Q: What does r²SCAN give for CaCu$_{2}$Si (No. 63)?
A: The Cu quadrupolar coupling constant C$_{Q}$ (absolute value) is 16.0 MHz, the highest Cu NQR frequency is 8.36 MHz, the EFG V$_{zz}$ (Si) is 1.33 ×10²¹ V/m² and the quadrupole asymmetry parameter for silicon is 0.06.

Q: What does r²SCAN give for Li$_{2}$LaNpO$_{2}$Se$_{2}$ (No. 99)?
A: The La quadrupolar coupling constant C$_{Q}$ (absolute value) is 39.5 MHz, the highest La NQR frequency is 8.47 MHz, the EFG V$_{zz}$ (O) is 0.70 ×10²¹ V/m², the quadrupole asymmetry parameter for oxygen is 0.98, the O quadrupolar coupling constant C$_{Q}$ (absolute value) is 0.436 MHz and the highest O NQR frequency is 0.116 MHz.

Q: What does r²SCAN give for CrNiGe (No. 189)?
A: The Ni quadrupolar coupling constant C$_{Q}$ (absolute value) is 5.48 MHz and the highest Ni NQR frequency is 3.10 MHz.

Q: What does r²SCAN+rVV10 give for KNaHgI$_{4}$ (No. 11)?
A: The Na quadrupolar coupling constant C$_{Q}$ (absolute value) is 1.31 MHz and the highest Na NQR frequency is 0.666 MHz.

Q: What does r²SCAN give for fergusonite lanthanum niobate (No. 15)?
A: The Nb quadrupolar coupling constant C$_{Q}$ (absolute value) is 81.2 MHz and the highest Nb NQR frequency is 13.5 MHz.

Q: What does r²SCAN+rVV10 give for BaAu$_{3}$Bi (No. 12)?
A: The Bi quadrupolar coupling constant C$_{Q}$ (absolute value) is 663 MHz and the highest Bi NQR frequency is 111 MHz.

Q: What does r²SCAN give for Nb$_{2}$Ru$_{5}$AlSi$_{2}$ (No. 127)?
A: The Al quadrupolar coupling constant C$_{Q}$ (absolute value) is 2.11 MHz, the highest Al NQR frequency is 0.633 MHz, the EFG V$_{zz}$ (Si) is 0.65 ×10²¹ V/m² and the quadrupole asymmetry parameter for silicon is 0.63.

Q: What does r²SCAN give for RbLi4Ag3Cl12 (Im-3)?
A: The Cl quadrupolar coupling constant C$_{Q}$ (absolute value) is 34.0 MHz and the highest Cl NQR frequency is 17.4 MHz.